Task: estimate the r²SCAN result for PtSn deposited on CdS(10$\bar{1}$0).
Answer: interface energy per unit area 0.82 J m-2